Task: estimate the r²SCAN result for MnVO3 in R-3 (remark: other calculations of this phase find no net moment).
Answer: total magnetic moment 4.0 μB/formula unit